Calculated properties

compound & space group & case & theory & remark & result \\
\hline
monoclinic Na₂SrMg(PO₄)₂ & C2/c & - & DFT (r2SCAN) & - & √⟨u²⟩ per Cartesian component for Na at 298 K 0.116 Å; √⟨u²⟩ per Cartesian component for Sr at 298 K 0.095 Å; √⟨u²⟩ per Cartesian component for Mg at 298 K 0.075 Å; √⟨u²⟩ per Cartesian component for P at 298 K 0.067 Å; √⟨u²⟩ per Cartesian component for O at 298 K 0.102 Å \\
rhombohedral ordered In₀.₈Ga₀.₂P₀.₆Sb₀.₄ & R3m & at 4 GPa & DFT (r2SCAN) & - & V/N 27 Å³ per atom \\
triclinic Ag₄Al₅ intermetallic & P1̄ & - & DFT (r2SCAN) & - & B_0 99 GPa \\
triclinic RbFeBr₃ (rubidium iron bromide) & P1̄ & - & r2SCAN+U+rVV10 & - & energy above the hull (EAH) 40 meV per atom; density ρ 3.94 g/cm³ \\
monoclinic ordered Sr₀.₅Ca₀.₅N₂ & C2 & - & hybrid DFT (HSE06) & - & softest optical mode frequency at q = 0 (negative if unstable) 129.0 1/cm \\
cubic ordered CdTe₀.₂₅Se₀.₇₅ & P4̄3m & - & r2SCAN+rVV10 & - & slope of E_g versus pressure 38.2 meV/GPa; calculated band-gap deformation potential dE_g/d ln V -1.94 eV; calculated derivative of the smallest direct gap with respect to ln V -1.94 eV; bulk modulus of elasticity 50.8 GPa \\
tetragonal Sr₂Mg₅Si₃ (strontium magnesium silicide) & P4mm & neutral Si on the Mg site (8-fold site), 30-site supercell, all Δμ = 0 relative to the elemental phases & DFT-PBEsol & - & energy of formation 0.4 eV \\
Ba2LaNbO6 & R-3 & - & DFT (r2SCAN) & - & calculated bandgap 3.7 eV \\
MnPuF6 & Fm-3m & - & r2SCAN+U & - & magnetic moment at the Mn site 4.15 μ_B; magnetic moment at the Pu site 3.71 μ_B \\
amorphous Nb2O5 & - & Sb on Nb's site, mean over sites, Fermi level at the valence band's top, against rhombohedral Sb and bcc Nb & DFT (r2SCAN) & the same calculation in HSE06 failed its lab check; a learned potential made the glass & formation energy of the defect with charge +1 4.99 eV; formation energy of the defect with charge 0 5.21 eV; formation energy of the defect with charge -1 8.31 eV; formation energy of the defect with charge -2 9.93 eV \\
orthorhombic Y₂IrCuGa₄ intermetallic & Amm2 & - & DFT (r2SCAN) & - & C11 167 GPa; C12 106 GPa; C13 44.7 GPa; C22 194 GPa; C23 78.3 GPa; C33 165 GPa \\
orthorhombic NdPS & Pnma & - & DFT (r2SCAN) & 4f levels left out & slope of E_g versus pressure 21.5 meV/GPa; calculated band-gap deformation potential dE_g/d ln V -1.71 eV; calculated derivative of the smallest direct gap with respect to ln V 0.88 eV; bulk modulus of elasticity 79.8 GPa \\
tetragonal Cr₃GaN (chromium gallium nitride) & P4̄m2 & - & DFT (r2SCAN) & - & Θ_CW -1810 K \\
tetragonal Sr₂Ni₃PdSn₄ intermetallic & P4̄m2 & - & DFT (r2SCAN) & - & unscreened Drude plasma energy 4.47 eV; lowest bare plasma energy over all polarisations 3.32 eV; lowest volume plasmon energy E_p 12.56 eV; negative of the ratio of the real to the imaginary part of the permittivity at 633 nm 0.63; absorptance averaged over the solar spectrum in the opaque limit 37 %; visible light transmittance of a 10 nm film 43 % \\
tetragonal Ta₂CrIr intermetallic & P4/mmm & at 8 GPa & TASK & - & DOS near E_F (about ±0.2 eV) 0.589 states/eV per atom; ⟨v_F⟩ 4.279 10⁵ m/s \\
tetragonal RhZnIn₂ intermetallic & P4₂/mnm & - & DFT (r2SCAN) & - & enthalpy of formation -0.4 eV per atom \\
triclinic C₁₁H₁₄OS & P1̄ & - & r2SCAN+rVV10 & - & energy above the hull (EAH) 120 meV per atom; cohesive energy E_c 4.71 eV per atom; density ρ 1.32 g/cm³ \\
matlockite-type BaIF & P4/nmm & - & r2SCAN+rVV10 & - & vib. free energy (50 K) 22 meV per atom; vib. free energy (100 K) 16 meV per atom; vib. free energy (200 K) -11 meV per atom; vib. free energy (298 K) -49 meV per atom; vib. free energy (600 K) -209 meV per atom; vib. free energy (1000 K) -481 meV per atom \\
orthorhombic La₃Fe intermetallic & Cmcm & - & DFT (r2SCAN) & - & V/N 31 Å³ per atom \\
VPt₃/GaN(101̄0) Schottky junction & - & - & DFT (r2SCAN) & - & γ_int 1.41 J m-2 \\
Li3Rh2IrO6 & C2/m & - & DFT (r2SCAN) & - & energy above the hull (EAH) 53 meV per atom; cohesive energy E_c 4.66 eV per atom; density ρ 7.47 g/cm³; E_form (SOC) -1.353 eV per atom \\
monoclinic NiAuF₅ (nickel gold fluoride) & C2/c & - & r2SCAN+U & - & mean Ni spin magnetic moment including the spin polarization it induces 2 μ_B \\
rhombohedral Pt₃Se₂ (platinum selenide) & R32 & - & DFT (r2SCAN) & - & unscreened Drude plasma energy 3.48 eV; lowest bare plasma energy over all polarisations 3.30 eV; lowest volume plasmon energy E_p 16.04 eV; negative of the ratio of the real to the imaginary part of the permittivity at 633 nm 0.25; absorptance averaged over the solar spectrum in the opaque limit 41 %; visible light transmittance of a 10 nm film 25 % \\
Sr2HfAlO6 & Fm-3m & - & MACE-MPA-0 (machine-learned potential) & - & softest optical mode frequency at q = 0 (negative if unstable) 52.36 1/cm \\